Within r2SCAN+U, RbCeZn2Cl8 (space group R-3) is found to have a distance to the convex hull of 43 meV/atom and a volumetric mass density of 3.10 g/cc.
Within r2SCAN+rVV10, Tl3Dy2AcTe6 (space group C2/m) (remark: 4f levels left out) is found to have a distance to the convex hull of 18 meV/atom, a volumetric mass density of 7.46 g/cc and a heat of formation with spin-orbit effects included of -1.215 eV atom⁻¹.
CaLuIO6 (space group P-31c) was studied in DFT (r2SCAN), where its distance to the convex hull equals 10 meV/atom, its atomisation energy per atom equals 4.81 eV atom⁻¹, its volumetric mass density equals 5.85 g/cc and its heat of formation with spin-orbit effects included equals -2.052 eV atom⁻¹.
Within r2SCAN+U, Sr2Cu2CoAlO7 (space group Ima2) (remark: One compound that might be among its lowest competing phases, Cu5Co19O32 (structure by analogy, space group R3m, with 56 atoms in its primitive cell), went uncalculated, so the energy above the hull may be too low) is found to have a distance to the convex hull of 87 meV/atom.
CsKTiSe3 (space group C2/m) was studied in r2SCAN+rVV10, where its distance to the convex hull equals 14 meV/atom, its atomisation energy per atom equals 3.92 eV atom⁻¹ and its volumetric mass density equals 3.68 g/cc.
Within DFT (r2SCAN), SrBr2·H2O (space group Pnma) is found to have a distance to the convex hull of 0.0 meV/atom, an atomisation energy per atom of 3.76 eV atom⁻¹ and a volumetric mass density of 3.87 g/cc.
Within DFT (r2SCAN), Na2CrO4 (space group Cmcm) is found to have a distance to the convex hull of 0.0 meV/atom, an atomisation energy per atom of 4.49 eV atom⁻¹ and a volumetric mass density of 2.84 g/cc. Experiment gives Na2CrO4 (Cmcm) a cohesive energy of 2950.1 kJ/mol (298 K) and a density of 2.723 g/cm³ (given as specific gravity).
Rb3AcNp2Te6 (space group C2/m) was studied in r2SCAN+rVV10, where its distance to the convex hull equals 5 meV/atom, its atomisation energy per atom equals 4.14 eV atom⁻¹ and its volumetric mass density equals 5.93 g/cc.